We ran r2SCAN+U on La2MgNiO6 [R-3] and found that its enthalpy of formation is -2.83 eV/atom.

We ran r2SCAN+rVV10 with HSE06 band edges on I-42d CuBS2(101) on I41/a BaMoO4(101) and found that its band offset VBM(film) − VBM(substrate) is 2.83 eV and its band offset CBM(film) − CBM(substrate) is 0.04 eV.